With r²SCAN, we obtain for Ca2Pt4Zn3Ga in P-4m2 an unscreened Drude plasma energy of 4.49 eV, a smallest principal value of unscreened ħω_p of 3.78 eV, a lowest volume plasmon energy E_p of 10.43 eV, a localized surface plasmon resonance quality factor −ε_1/ε_2 at 633 nm of 0.62, a solar absorptance of an opaque sample of 34 % and a fraction of daylight transmitted by a 10-nm-thick film of 28 %.

With r²SCAN, we obtain for intermetallic LiRhSn4 in No. 140 an unscreened Drude plasma energy of 3.37 eV, a smallest principal value of unscreened ħω_p of 2.30 eV, a lowest volume plasmon energy E_p of 14.48 eV, a localized surface plasmon resonance quality factor −ε_1/ε_2 at 633 nm of 0.16, a solar absorptance of an opaque sample of 37 % and a fraction of daylight transmitted by a 10-nm-thick film of 17 %.

With r²SCAN, we obtain for calcium platinum bismuth phosphide (CaPt7Bi2P2) in No. 139 an unscreened Drude plasma energy of 4.24 eV, a smallest principal value of unscreened ħω_p of 3.37 eV, a lowest volume plasmon energy E_p of 15.35 eV, a localized surface plasmon resonance quality factor −ε_1/ε_2 at 633 nm of 0.04, a solar absorptance of an opaque sample of 37 % and a fraction of daylight transmitted by a 10-nm-thick film of 17 %.

Calculations on intermetallic La2Rh4Bi3 in No. 64 with r²SCAN yield an unscreened Drude plasma energy of 2.39 eV, a smallest principal value of unscreened ħω_p of 2.15 eV, a lowest volume plasmon energy E_p of 11.63 eV, a solar absorptance of an opaque sample of 46 %, a fraction of daylight transmitted by a 10-nm-thick film of 26 % and a spectral extent of optical hyperbolicity of 0.00 eV.

With r²SCAN, we obtain for copper aluminum germanide (Cu12Al3Ge) in No. 123 an unscreened Drude plasma energy of 7.69 eV, a smallest principal value of unscreened ħω_p of 7.28 eV, a lowest volume plasmon energy E_p of 16.90 eV, a localized surface plasmon resonance quality factor −ε_1/ε_2 at 633 nm of 2.1, a solar absorptance of an opaque sample of 23 % and a fraction of daylight transmitted by a 10-nm-thick film of 45 %.

With r²SCAN, we obtain for scandium manganese aluminum carbide (Sc2MnAlC) in No. 123 an unscreened Drude plasma energy of 2.95 eV, a smallest principal value of unscreened ħω_p of 2.40 eV, a lowest volume plasmon energy E_p of 14.50 eV, a solar absorptance of an opaque sample of 51 %, a fraction of daylight transmitted by a 10-nm-thick film of 28 % and a spectral extent of optical hyperbolicity of 0.00 eV.

Calculations on intermetallic Rh2AuGa2 in No. 127 with r²SCAN yield an unscreened Drude plasma energy of 4.93 eV, a smallest principal value of unscreened ħω_p of 4.77 eV, a lowest volume plasmon energy E_p of 13.74 eV, a localized surface plasmon resonance quality factor −ε_1/ε_2 at 633 nm of 0.54, a solar absorptance of an opaque sample of 40 % and a fraction of daylight transmitted by a 10-nm-thick film of 40 %.

Calculations on Ca3PtN in Pnma with r²SCAN yield an unscreened Drude plasma energy of 2.88 eV, a smallest principal value of unscreened ħω_p of 2.82 eV, a lowest volume plasmon energy E_p of 10.54 eV, a solar absorptance of an opaque sample of 63 %, a fraction of daylight transmitted by a 10-nm-thick film of 59 % and a spectral extent of optical hyperbolicity of 0.00 eV.

With r²SCAN, we obtain for intermetallic CaAg4Al4 in No. 87 an unscreened Drude plasma energy of 3.73 eV, a smallest principal value of unscreened ħω_p of 3.29 eV, a lowest volume plasmon energy E_p of 10.70 eV, a localized surface plasmon resonance quality factor −ε_1/ε_2 at 633 nm of 0.09, a solar absorptance of an opaque sample of 39 % and a fraction of daylight transmitted by a 10-nm-thick film of 18 %.

Calculations on Ba2AgZn5 in Cmcm with r²SCAN yield an unscreened Drude plasma energy of 2.90 eV, a smallest principal value of unscreened ħω_p of 2.40 eV, a lowest volume plasmon energy E_p of 9.64 eV, a localized surface plasmon resonance quality factor −ε_1/ε_2 at 633 nm of 0.78, a solar absorptance of an opaque sample of 32 % and a fraction of daylight transmitted by a 10-nm-thick film of 32 %.

With r²SCAN, we obtain for intermetallic TaV2Rh in No. 131 an unscreened Drude plasma energy of 3.49 eV, a smallest principal value of unscreened ħω_p of 3.43 eV, a lowest volume plasmon energy E_p of 10.57 eV, a localized surface plasmon resonance quality factor −ε_1/ε_2 at 633 nm of 0.22, a solar absorptance of an opaque sample of 33 % and a fraction of daylight transmitted by a 10-nm-thick film of 12 %.

With r²SCAN, we obtain for intermetallic Ca6GaAl in No. 139 an unscreened Drude plasma energy of 4.10 eV, a smallest principal value of unscreened ħω_p of 3.86 eV, a lowest volume plasmon energy E_p of 10.13 eV, a localized surface plasmon resonance quality factor −ε_1/ε_2 at 633 nm of 1.6, a solar absorptance of an opaque sample of 30 % and a fraction of daylight transmitted by a 10-nm-thick film of 58 %.